Calculated properties

[DFT-r2SCAN] Sc2CoZn3 (R-3m): spontaneous magnetization = 0.091 T, spin polarization at E_F = 5 %
[DFT-HSE06] Tl2PbMo2O8 (R-3m): electronic contribution to the dielectric constant = 4.14, refr. index = 2.03, birefringence magnitude = 0.057, R (below E_g) = 0.116, electronic polarizability = 27.9 Å³ per formula unit
[r²SCAN+rVV10] RbAu2As (Cmcm): electron effective mass along the a axis = 0.092 m_0, c-axis electron effective mass = 0.38 m_0, effective electron mass in the b direction = 1.2 m_0
[DFT-r2SCAN] Nb6Mo5Rh (Immm): formation enthalpy = -0.20 eV per atom
[DFT-r2SCAN] MgIn2F8 (C2/m), calculated at 300 K: lattice thermal conductivity (κ_l) along [100] = 6.7 W/m-K, κ_L along b = 4.0 W/m-K, κ_ph ∥ c = 3.8 W/m-K
[r²SCAN+D3(BJ)] NaYPO4F (C2/m), Hf_Y center, substituted fraction x = 1/4: total spin moment per cell = 1 μB
[DFT-r2SCAN] SrFe2C2 (I4/mmm): Fe 3d orbital occupancy per atom = 6.8, Fe 3d-band center vs. E_F (occupied states) = -2.73 eV, C 2p orbital occupancy per atom = 3.5, C 2p-band center vs. E_F (occupied states) = -4.49 eV
[DFT-r2SCAN] BaLu2O4 (Pnma), calculated at 300 K: median speed of the phonons responsible for heat conduction along the hardest heat-flow direction = 2.1 km/s, median τ of heat-carrying phonons along the direction of lowest κ = 23 ps
[DFT-r2SCAN] tetragonal SrTiO3 (I4/mcm): B = 186 GPa [experimental value: SrTiO3 (cubic perovskite, Pm-3m): bulk modulus = 174.2 GPa (calculated from measured elastic constants)]
[MACE-MPA-0+D3(BJ) (machine-learned potential)] CH8N4O4Se (P-1): formation enthalpy = -0.64 eV per atom
[DFT (LDA)] Cd4SSe2Te (P4/mmm), pressurized to 4.5 GPa: density of electronic states g(E) within roughly 0.2 eV on either side of the Fermi level = 0.237 states/eV per atom
[r²SCAN with HSE06 band edges] CuGeAsS (R3m), As_S center, in the growth limit that most favours this defect: E_f(q = 0, E_F = E_VBM) = 0.88 eV, E_f(q = -1, E_F = E_VBM) = 1.01 eV
[r²SCAN+rVV10] BaSe2S (P-421m), calculated at 300 K: lattice thermal conductivity (κ_l) along [100] = 1.4 W/m-K, κ_L along b = 1.4 W/m-K, κ_ph ∥ c = 1.3 W/m-K
[DFT-r2SCAN] Rb2Ag2Zn (R-3m): calculated density = 3.69 g/cc, ΔE vs. competing phases = 29 meV atom⁻¹, crystal binding energy relative to isolated atoms = 1.73 eV per atom, DOS at the Fermi level = 0.46 per eV per atom
[r²SCAN+rVV10 with HSE06 band edges] Sb2Te2S (R-3m), V_Sb center, in the growth limit that most favours this defect: defect formation energy E^f for a mid-gap Fermi level = 0.11 eV
[r²SCAN+rVV10] Na2DyTmTe4 (P2/m): atomic volume = 30.6 A^3/atom
[HSE06 + SOC] Si0.5Ge0.5/Si0.15625Ge0.84375 (substrate: Ge(001)): conduction band discontinuity ΔE_c (positive if higher in Si0.15625Ge0.84375) = 0.366 eV, valence band discontinuity ΔE_v (positive if higher in Si0.5Ge0.5) = -0.190 eV, theoretical energy gap of Si0.5Ge0.5 = 0.668 eV, theoretical energy gap of Si0.15625Ge0.84375 = 0.844 eV
[DFT (LDA)] Pb2SnBr6 (R-3m), at 2 GPa: wavenumber of the lowest-lying optical phonon at the Brillouin zone centre (negative if imaginary) = 24.18 1/cm
[r²SCAN+rVV10] C6H18Cl2N6Pt (P21/c): V_zz at the Cl nucleus = 19.1 ×10²¹ V/m², EFG asymmetry parameter η at the Cl site = 0.19, size of the Cl NMR quadrupolar coupling C_Q = 37.8 MHz, frequency of the uppermost Cl NQR line = 19.0 MHz
[DFT-HSE06] cubic potassium hexabromoplatinate(IV) (Fm-3m): electronic contribution to the dielectric constant = 3.85, refr. index = 1.96, birefringence magnitude = 0.000, R (below E_g) = 0.106, electronic polarizability = 31.1 Å³ per formula unit
[r²SCAN with HSE06's shift] melt-quenched amorphous Si0.54Al0.46O0.87N0.6 (remark: a learned potential made the glass): theoretical optical gap E_opt from Tauc extrapolation = 5.201 eV, index of refraction at 633 nm = 1.774
[DFT-r2SCAN] Pt3C (P-3) (remark: the magnetic order is undecided): maximum on-site magnetic moment = 0.34 μB, spontaneous magnetization = 0.14 T, magnitude of the spin polarisation P at the Fermi energy = 14 %, E(lowest non-FM order) − E(FM) = 0.0 meV per magnetic atom
[DFT-r2SCAN] GaAlBAs3 (P3m1): wavenumber of the lowest-lying optical phonon at the Brillouin zone centre (negative if imaginary) = 65.21 1/cm, average lattice thermal conductivity at 300 K = 28.03 W/m-K, κ_L (⊥ c, 300 K) = 30.12 W/m-K, directionally averaged lattice thermal conductivity at 300 K without isotope scattering = 28.47 W/m-K
[r²SCAN+rVV10] CsNa2Sn2Cl7 (Imm2): electron effective mass along the a axis = 0.25 m_0, c-axis electron effective mass = 0.82 m_0, effective electron mass in the b direction = 48 m_0